Simulation summary

formula, space group, method, result
AgInSe2, "R3m, rhombohedral", r²SCAN+D3(BJ), cell volume (hexagonal axes) 333.7 Å³; number of formula units Z 3; volume per atom 27.80 Å³
ZrTiWSi6, "P2, monoclinic", DFT-PBEsol, cell volume (9 atoms) 129.4 Å³
Cu2Ag2In3Sn, "Pmm2, orthorhombic", PET-OMat-S (machine-learned potential), cell volume (8 atoms) 162.0 Å³
MgHfPb2O6, "F-43m, cubic", r²SCAN+rVV10, cell volume 564.3 Å³; number of atoms in the cell 40
K2LiTlCl6, "Fm-3m, cubic", DFT-PBEsol, cell volume (40 atoms) 1043 Å³; volume per atom 26.08 Å³
AuAsO2, "P21/m, monoclinic", DFT (LDA), cell volume (8 atoms) 109.5 Å³
GeTe, "R-3m, rhombohedral", r²SCAN+rVV10, cell volume (hexagonal axes) 341.5 Å³; number of formula units Z 6
RbNaPb2Bi2, P3m1, r²SCAN+SOC, cell volume 231.9 Å³; number of formula units Z 1